r2SCAN+rVV10 predicts that InHf3S6 in R-3 has a crystallographic density Dx of 5.43 g/cc, a cohesive energy per atom of 5.69 eV per atom and an electronic DOS g(EF) of 0.28 per eV per atom.

DFT-HSE06 predicts that Ca2 Cu1 Ir1 N2 in Pmmm, #47 has a calculated SOC-corrected band gap of 0.00 eV.

DFT-r2SCAN predicts that S2 Sn1 Sr1 in R-3m, #166 has an average volume per atom of 26.5 A^3/atom.

r2SCAN+rVV10 gives Ca1 In5 S8 in F-43m, #216 an optical reflectivity R at 450 nm of 22 %, an optical reflectivity R at 550 nm of 18 %, an optical reflectivity R at 633 nm of 15 % and an optical reflectivity R at 650 nm of 15 %.

DFT-r2SCAN predicts that Y2WO6 (yttrium oxytungstate) in P212121, #19 has an elastic stiffness constant C11 of 249 GPa, an elastic stiffness constant C12 of 105 GPa, an elastic stiffness constant C13 of 109 GPa, an elastic stiffness constant C22 of 242 GPa, an elastic stiffness constant C23 of 95.7 GPa and an elastic stiffness constant C33 of 226 GPa.

B3LYP gives Al1 Ca1 O6 Sm1 Ti1 in Pc, #7 (remark: 4f levels left out) a calculated band gap of 5.19 eV.

DFT-r2SCAN gives Ag3 Al4 Ga1 in Pmn21, #31 a hyperbolic bandwidth of 0.00 eV and an absorptive part ε2 of the interband dielectric function averaged from 800 to 2500 nm of 82.

r2SCAN+U predicts that Mg1 Mn4 O8 in P-1, #2 has an E_hull of 53 meV atom⁻¹ and a crystallographic density Dx of 4.28 g/cc.

DFT-r2SCAN predicts that HfMn6Co6 in Immm has a Hf magnetic moment of -0.56 μ_B.

DFT-r2SCAN gives Ga1 Nb1 S2 in P-6m2, #187 an unscreened Drude plasma energy of 2.12 eV, a lowest-energy plasmon of 20.35 eV, a threshold photon energy ħω_ib for interband absorption of 0.54 eV, a solar absorptivity of the opaque material of 58 %, a visible transmittance T_vis at a film thickness of 10 nm of 24 % and a hyperbolic bandwidth of 0.00 eV.

r2SCAN+U and HSE06 predicts that Dy1 Na1 Ni1 O6 W1 in P21, #4 has an elastic stiffness constant C44 of 74.4 GPa, an elastic stiffness constant C55 of 70.6 GPa, an elastic stiffness constant C66 of 79.5 GPa, an elastic stiffness constant C15 of 4.7 GPa, an elastic stiffness constant C25 of -2.7 GPa and an elastic stiffness constant C35 of 11.7 GPa.

r2SCAN+rVV10 gives Bi3 Pd2 in R-3c, #167 a Pd 4d partial density of states at the Fermi level per eV per Pd atom of 0.25, a Bi 6s partial density of states at the Fermi level per eV per Bi atom of 0.058 and a Bi 6p partial density of states at the Fermi level per eV per Bi atom of 0.56.